Simulation summary

[r²SCAN+rVV10] terlinguaite (Hg2OCl): hole density of states mass = 2.4 m_e, effective density of valence states at 300 K = 9.5e+19 per cm³, distance to the next valence band = 0.14 eV
[r²SCAN+rVV10] C6H13CdNO9 [P21]: hole density of states mass = 7.0 m_e, effective density of valence states at 300 K = 4.7e+20 per cm³, distance to the next valence band = 0.11 eV